Calculated properties

[r2SCAN] Y2Cu7Ga3 intermetallic (space group P2/m): interband ε2 (3 eV) = 11, interband ε2 (5 eV) = 7.8
[r2SCAN] CuAu3Al2 intermetallic (space group C2/m): interband ε2 (3 eV) = 13, interband ε2 (5 eV) = 5.7
[r2SCAN] LaNi2Zn2 (space group I4/mmm): interband ε2 (3 eV) = 12, interband ε2 (5 eV) = 4.4
[r2SCAN] YMgRh2 (space group P4/mmm): interband ε2 (3 eV) = 9.8, interband ε2 (5 eV) = 11